Crystal  Functional  Remark  Result
bilayer Ca2N  r2SCAN+rVV10  this method failed a lab check: normal stiffness  normal stiffness K_n 115 GPa/nm
2L-BiTeI  r2SCAN+rVV10  this method failed a lab check: normal stiffness  normal stiffness K_n 34.3 GPa/nm
2L-NbIrTe4  r2SCAN+rVV10  -  normal stiffness K_n 55.2 GPa/nm; tangential interface stiffness (K_t) 20.8 GPa/nm; vertical distance between the layers' facing surface atoms 2.74 Å
2L-SrThBr6  r2SCAN+rVV10  this method failed a lab check: normal stiffness  normal stiffness K_n 107.7 GPa/nm
2L-VS2Cl2  r2SCAN+rVV10  -  normal stiffness K_n 46.4 GPa/nm; tangential interface stiffness (K_t) 10.3 GPa/nm; vertical distance between the layers' facing surface atoms 2.353 Å